First-principles data

| Compound | Theory | Remark | Result |
|---|---|---|---|
| cubic Ca$_{3}$BiN(110)/cubic Ge(110) interface | r2SCAN+rVV10 | - | work of separation 1.40 J/m²; shortest distance across 1.91 Å; interface dipole -2.86 eV |
| P63/mmc Zn(0001) on Fm-3m Na2S(110), fit 2 | r2SCAN+rVV10 | this method failed a lab check: work of separation | work of separation 0.651 J/m² |
| cubic TbHg(100)/tetragonal SnO$_{2}$(100) interface | r2SCAN+rVV10 | this method failed a lab check: work of separation | work of separation 5.14 J/m² |
| cubic Pt(110)/trigonal CaZn$_{2}$P$_{2}$(0001) interface | r2SCAN+rVV10 | this method failed a lab check: work of separation | work of separation 2.74 J/m² |
| cubic GaSb(111)A/rhombohedral Sb$_{2}$Te$_{3}$(0001) interface | r2SCAN+rVV10 | - | work of separation 0.45 J/m²; shortest distance across 2.89 Å; interface dipole -0.05 eV |
| P42/mnm TaO2(100) on I-42d CuInS2(103) | r2SCAN+rVV10 | this method failed a lab check: work of separation | work of separation 1.04 J/m² |
| monoclinic Pt$_{5}$Se$_{4}$(001)/cubic Li$_{2}$Te(110) interface | r2SCAN+rVV10 | this method failed a lab check: work of separation | work of separation 0.833 J/m² |
| P6222 NbGe2(0001) on Fm-3m PrH2(111), fit 3 | r2SCAN+rVV10 | - | work of separation 2.15 J/m²; shortest distance across 1.95 Å; contact potential 1.52 eV |
| hexagonal PdTe(10$\bar{1}$0)/hexagonal BaAgP(10$\bar{1}$0) interface | r2SCAN+rVV10 | this method failed a lab check: work of separation | work of separation 0.99 J/m² |
| P63/mmc Ta4AlC3(0001) on R-3m B6P(01-12) | r2SCAN+rVV10 | this method failed a lab check: work of separation | work of separation 4.55 J/m² |
| tetragonal SnO$_{2}$(110)/rhombohedral SrNiF$_{6}$(10$\bar{1}$0) interface | r2SCAN+rVV10 | - | work of separation 0.632 J/m²; shortest distance across 2.11 Å; interface dipole 0.219 eV |
| rhombohedral ZnPtF$_{6}$(01$\bar{1}$2)/triclinic CaGe$_{2}$O$_{5}$(10$\bar{1}$) interface | r2SCAN+rVV10 | - | work of separation 1.17 J/m²; shortest distance across 1.89 Å; interface dipole 2.26 eV |
| hexagonal GaN(10$\bar{1}$0)/orthorhombic ScAlN$_{2}$(010) [wurtzite (10-10)] interface | r2SCAN+rVV10 | - | work of separation 3.93 J/m²; shortest distance across 1.99 Å; interface dipole 2.36 eV |
| P42/mnm RuO2(101) on P63/mmc Ti2AlC(0001) | r2SCAN+rVV10 | - | work of separation 5.88 J/m²; shortest distance across 1.90 Å; contact potential 0.489 eV |
| P21/c HfO2(10-1) on Cmcm InPO4(010) | r2SCAN+rVV10 | - | work of separation 1.75 J/m²; shortest distance across 1.96 Å; interface dipole -1.63 eV |
| Cmcm InBr(010) on P63/mmc MoTe2(0001), fit 2 | r2SCAN+rVV10 | - | work of separation 0.340 J/m²; shortest distance across 3.60 Å; interface dipole -0.218 eV |
| cubic PaN(111)/hexagonal Ru(0001) interface | r2SCAN+rVV10 | - | work of separation 5.26 J/m²; shortest distance across 2.44 Å; contact potential -1.83 eV |
| trigonal La$_{2}$O$_{3}$(0001)/tetragonal SrWO$_{4}$(112) interface | r2SCAN+rVV10 | - | work of separation 1.19 J/m²; shortest distance across 2.15 Å; interface dipole -0.717 eV |
| monoclinic SrSiO$_{3}$(10$\bar{1}$)/rhombohedral GeSb$_{2}$Te$_{4}$(0001) interface | r2SCAN+rVV10 | - | work of separation 0.294 J/m²; shortest distance across 2.97 Å; interface dipole -0.0657 eV |
| cubic PrB$_{6}$(111)/hexagonal InGaO$_{3}$(0001) interface | r2SCAN+rVV10 | this method failed a lab check: work of separation | work of separation 1.27 J/m² |
| trigonal PtSe$_{2}$(0001)/rhombohedral Al$_{2}$O$_{3}$(0001) interface | r2SCAN+rVV10 | this method failed a lab check: work of separation | work of separation 0.47 J/m² |
| RuAl(110) on LaB6(111) (calcium hexaboride structure) | r2SCAN+rVV10 | - | work of separation 2.59 J/m²; work of adhesion (at most twice the metal's surface energy) 2.59 J/m²; contact angle 92 degrees; spacing 1.75 Å |
| cubic ScAuSn(110)/cubic BAs(110) interface | r2SCAN+rVV10 | - | work of separation 1.69 J/m²; shortest distance across 2.41 Å; interface dipole -0.80 eV |
| Ag(111) on a WO$_{3}$(001) substrate | r2SCAN+rVV10 | this method failed a lab check: a work of adhesion's change between two substrates | work of separation 0.66 J/m²; work of adhesion (at most twice the metal's surface energy) 0.66 J/m²; contact angle 118 degrees |